Calculated properties

Formula & Space group & Case & Method & Remark & Defect formation enthalpy ΔH$_f$ [eV] \\
\hline
copper zirconium iodide CuZrI$_6$ & #5 & neutral Zr-site vacancy (VZr), pure-element reservoirs, 32-atom supercell & DFT-LDA & doubtful: it includes the strain energy of another functional's geometry & 6.2 \\
indium bismuth telluride In$_5$Bi$_2$Te & #42 & neutral Te-site vacancy (VTe), pure-element reservoirs, 32-atom supercell & DFT (r2SCAN) & - & 1.7 \\